{"formula": "Sr3Ga2O6", "sg": "C2/m", "xc": "DFT-r2SCAN", "electronic dielectric permittivity ε_el (r2SCAN meta-GGA)": 3.62}
{"formula": "lutetium tantalum oxide Lu3TaO7", "sg": "C2221, no. 20", "xc": "DFT-r2SCAN", "electronic dielectric permittivity ε_el (r2SCAN meta-GGA)": 4.28}
{"formula": "Rb16Li7CuAl8H48", "sg": "C2/m, no. 12", "xc": "DFT-r2SCAN", "electronic dielectric permittivity ε_el (r2SCAN meta-GGA)": 3.03}
{"formula": "TaOI2", "sg": "C2/m, no. 12", "xc": "DFT-r2SCAN", "electronic dielectric permittivity ε_el (r2SCAN meta-GGA)": 6.50}
{"formula": "ScAl3B4O12", "sg": "C2, no. 5", "xc": "DFT-r2SCAN", "electronic dielectric permittivity ε_el (r2SCAN meta-GGA)": 3.33}